DFT results

| compound | symmetry | system | method | remark | result | experiment |
|---|---|---|---|---|---|---|
| TiSi2(001) (Cmcm) on tetragonal Si3Ge(210) [diamond structure (310)] | - | - | r²SCAN+rVV10 | - | shortest distance across the interface 2.30 Å; interface dipole potential step ΔV -0.04 eV | - |
| GaAl3Sb4 | P-43m | holes | HSE06 + SOC | - | peak τ-scaled power factor σS²/τ at 900 K under the constraint abs(S) ≥ 100 μV K⁻¹ 31 ×10¹⁰ W/(m K² s) | - |
| Cr4SnGeC2 | P-6m2 | - | r²SCAN | - | DOS at E_F with SOC 0.49 per eV per atom | - |
| ZrS3 | P2_1/m | - | the study of doping limits (r²SCAN+rVV10, against HSE06's band edges) | - | n-type pinning energy below the CBM -0.80 eV; lowest Fermi level attainable by p-type doping, referenced to the VBM -0.32 eV | - |
| BeThN | Cmcm | - | r²SCAN | - | atomic volume 15.1 Å^3/atom | - |
| MgCd4Te5 | R3m | - | r²SCAN and r²SCAN+rVV10 | signs depend on the cell's orientation | electro-optic tensor element r33 4.98 pm/V; electro-optic tensor element r22 -4.17 pm/V; electro-optic tensor element r13 -2.86 pm/V; electro-optic tensor element r51 -2.82 pm/V | - |
| Pd7O8 | Pm-3 | - | HSE06 | - | theoretical band gap 0.00 eV | - |
| Rb2AgNbS4 | Fddd | Nb-site W (W_Nb) | r²SCAN+rVV10 with HSE06 band edges | - | N_unpaired (q = +1) 0.00; N_unpaired (q = 0) 1; N_unpaired (q = -1) 2 | - |
| Ga2Te3 | Cc | - | PBEsol | - | theoretical density 5.68 g cm⁻³; signed distance to the hull of all other phases (positive above) 1 meV atom⁻¹ | Ga2Te3 (α, F-43m): density 5.57 g/cm³ (300 K) |
| SrMg2In6 | Immm | - | r²SCAN | - | distance between nearest indium atoms 2.85 Å; distance between the nearest magnesium and indium atoms 2.99 Å; distance between the nearest strontium and indium atoms 3.46 Å | - |
| C14H26N2O12Zn | P-1 | - | r²SCAN+rVV10 | - | energy separation between the two highest valence bands 0.25 eV | - |
| amorphous C55B35Si10 at 2.907 g/cm³ | - | - | r²SCAN+rVV10 | a learned potential made the glass | p 9.7 GPa | - |